Computed values

monoclinic indium(III) bromide (space group C2/m); PET-OMat-S+D3(BJ) (machine-learned potential); volume of the conventional unit cell (16 atoms): 503.8 Å³
monoclinic Rb₂PdSeS (space group C2/m); DFT (r2SCAN); volume of the conventional unit cell (Z = 4): 560.7 Å³
rhombohedral NiTcCl₆ (space group R3̄); r2SCAN+rVV10; volume of the conventional unit cell (hexagonal axes, 24 atoms): 489.6 Å³
CuAl3 (space group Pm-3m); EAM (force field); volume of the conventional unit cell: 62.25 Å³; number of formula units Z: 1